rev-vdW-DF2 run on LiZnO (R-3m, rhombohedral) finished: crystallographic density D_x = 3.66 g/cc, E_compound − E_competing phases = 181 meV per atom
r2SCAN run on Sn₃PbSeS₃ (Imma, orthorhombic) finished: crystallographic density D_x = 5.950 g/cc, mean nearest-neighbor separation = 2.933 angstrom, lattice parameter along the a axis = 8.359 angstrom, lattice constant b = 11.80 angstrom, lattice constant c = 8.354 angstrom
r2SCAN run on MnPtF₆ (R-3, rhombohedral) finished: crystallographic density D_x = 5.70 g/cc, energy of cohesion = 3.88 eV/atom; vs experimental value: density 5.64 g/cm³ (LiSbF6 type, powder)
r²SCAN+rVV10 run on GaGeTe (P-3m1) finished: crystallographic density D_x = 5.05 g/cc, E_compound − E_competing phases = 14 meV per atom, energy of cohesion = 3.45 eV/atom; vs experimental value: GaGeTe (rhombohedral, R-3m): density 5.46 g/cm³ (calculated from lattice parameters, X-ray)
r2SCAN run on NaGeB3 (Pnnm) finished: crystallographic density D_x = 3.46 g/cc, energy of cohesion = 4.80 eV/atom
r2SCAN run on Ba(SCN)2 (C2/c) finished: crystallographic density D_x = 2.75 g/cc, E_compound − E_competing phases = 135 meV per atom, energy of cohesion = 5.27 eV/atom
r2SCAN run on YBeB₃ (P4/mbm, tetragonal) finished: crystallographic density D_x = 3.79 g/cc, energy of cohesion = 5.70 eV/atom, Fermi-level density of states = 0.276 per eV per atom
PBEsol run on TaW₂CN₂ (P-6m2, hexagonal) finished: crystallographic density D_x = 15.81 g/cc, mean nearest-neighbor separation = 2.187 angstrom, lattice parameter along the a axis = 2.896 angstrom, lattice constant c = 8.512 angstrom, average distance from the W site to its 6 nearest neighbors = 2.183 angstrom
r2SCAN run on KAgO₂ (Cmcm, orthorhombic) finished: crystallographic density D_x = 3.98 g/cc, E_compound − E_competing phases = 8 meV per atom, energy of cohesion = 3.13 eV/atom
PBE run on AlPO4 (Amm2) finished: crystallographic density D_x = 1.59 g/cc, E_compound − E_competing phases = 346 meV per atom, energy of cohesion = 5.52 eV/atom; vs experimental value: AlPO4 (berlinite (α-quartz type), P3121): density 2.618 g/cm³ (298 K, X-ray diffraction)
r2SCAN run on Lu2ZnMnO6 (P21/c) finished: crystallographic density D_x = 8.84 g/cc, E_compound − E_competing phases = 10 meV per atom, energy of cohesion = 5.94 eV/atom
PBE run on NpPd₂Si₂ (I4/mmm, tetragonal) finished: crystallographic density D_x = 9.80 g/cc, E_compound − E_competing phases = -110 meV per atom, energy of cohesion = 4.96 eV/atom, Fermi-level density of states = 1.28 per eV per atom
r2SCAN run on BaRe₂O₈ (P-3m1, trigonal) finished: crystallographic density D_x = 5.17 g/cc, E_compound − E_competing phases = 39 meV per atom, energy of cohesion = 5.79 eV/atom; vs experimental value: BaRe2O8 (phase not stated): density 5.91 g/cm³
PBE run on LiErO2 (I41/amd) finished: crystallographic density D_x = 6.79 g/cc, E_compound − E_competing phases = 16 meV per atom
r²SCAN+rVV10 run on chalcopyrite CuBSe₂ finished: crystallographic density D_x = 5.77 g/cc, E_compound − E_competing phases = 33 meV per atom, energy of cohesion = 4.15 eV/atom
r²SCAN+U run on FeF₃ (Amm2, orthorhombic) finished: crystallographic density D_x = 3.28 g/cc, E_compound − E_competing phases = 50 meV per atom; vs experimental value: FeF3 (R-3c): density 3.52 g/cm³ (293 K)
r2SCAN run on GdCo₁₂B₆ (R-3m, rhombohedral) finished: crystallographic density D_x = 8.30 g/cc, E_compound − E_competing phases = 13 meV per atom, energy of cohesion = 5.40 eV/atom, Fermi-level density of states = 0.57 per eV per atom
r2SCAN run on KLiMoO4 (P63) finished: crystallographic density D_x = 2.84 g/cc, E_compound − E_competing phases = 12 meV per atom, energy of cohesion = 5.07 eV/atom
r2SCAN run on Bi₂SiO₅ (Cmc2₁, orthorhombic) finished: crystallographic density D_x = 7.82 g/cc, E_compound − E_competing phases = 11 meV per atom, energy of cohesion = 4.91 eV/atom
r2SCAN run on AgBiO2 (P21/m) finished: crystallographic density D_x = 8.08 g/cc
r2SCAN run on Li₃Hf₄As₅ (R-3m, rhombohedral), spin-restricted finished: crystallographic density D_x = 8.72 g/cc, energy of cohesion = 4.67 eV/atom, Fermi-level density of states = 0.31 per eV per atom
PBE run on LiNbWO6 (P-421m) finished: crystallographic density D_x = 6.01 g/cc, E_compound − E_competing phases = 19 meV per atom, energy of cohesion = 6.35 eV/atom
r2SCAN run on ZnSc₂Al₂O₇ (R3m, rhombohedral) finished: crystallographic density D_x = 4.18 g/cc, energy of cohesion = 6.25 eV/atom
r²SCAN+U run on Mn2V3O8 (C2/m) finished: crystallographic density D_x = 4.55 g/cc, E_compound − E_competing phases = 27 meV per atom
PBEsol run on Pt₄Al₅Si₃ (P-42m, tetragonal) finished: crystallographic density D_x = 8.41 g/cc, Fermi-level density of states = 0.35 per eV per atom
r²SCAN+rVV10 run on Zr₆PdAl (Pm-3, cubic) finished: crystallographic density D_x = 6.89 g/cc, E_compound − E_competing phases = 51 meV per atom, energy of cohesion = 5.80 eV/atom, Fermi-level density of states = 1.19 per eV per atom
r2SCAN run on Mg₂FeH₆ (Fm-3m, cubic) finished: crystallographic density D_x = 2.85 g/cc, E_compound − E_competing phases = -132 meV per atom, energy of cohesion = 2.78 eV/atom; vs experimental value: density 2.76 g/cm³
optB86b-vdW run on SnPH₂I (Immm, orthorhombic) finished: crystallographic density D_x = 3.79 g/cc, E_compound − E_competing phases = 73 meV per atom
r²SCAN+U run on NaW2O6 (P4/mmm) finished: crystallographic density D_x = 7.14 g/cc, E_compound − E_competing phases = -2 meV per atom, Fermi-level density of states = 0.12 per eV per atom
r2SCAN run on CePd₄Al₈ (I4/mmm, tetragonal) finished: crystallographic density D_x = 6.11 g/cc, energy of cohesion = 4.51 eV/atom, Fermi-level density of states = 0.40 per eV per atom
r2SCAN run on OsPt₄InSi (P4/mmm, tetragonal) finished: crystallographic density D_x = 16.78 g/cc, energy of cohesion = 5.66 eV/atom, Fermi-level density of states = 0.55 per eV per atom
PBEsol run on Be₃AlC₂ (P6₃/mmc, hexagonal) finished: crystallographic density D_x = 2.62 g/cc